[HSE06] ordered Mg0.5Cd0.5S (Cm, No. 8): mean distance from the S site to its 4 nearest neighbours = 2.501 Å